Q: What does DFT (r2SCAN) give for Y2Ni2Ag3 [Cmmm]?
A: The calculated VBM–CBM gap is 0.0 eV.

Task: estimate the r²SCAN with HSE06 band edges result for the copper interstitial (Cu_{i}) in bixbyite indium sesquioxide.
Answer: number of unpaired electrons (q = +3) 2, number of unpaired electrons (q = +2) 1 and number of unpaired electrons (q = +1) 0.00

Task: estimate the r²SCAN+rVV10 result for La3Bi2Te [P-3m1].
Answer: density of states within about 0.2 eV of the Fermi energy 0.388 states/eV per atom

Q: What does r²SCAN+rVV10 give for monoclinic Cs2 Li2 Te4 Th1 [No. 12] (at T = 300 K)?
A: The a-axis phonon thermal conductivity κph is 1.1 W/(m K), the b-axis lattice thermal conductivity is 1.6 W/(m K) and the lattice thermal conductivity along [001] is 0.92 W/(m K).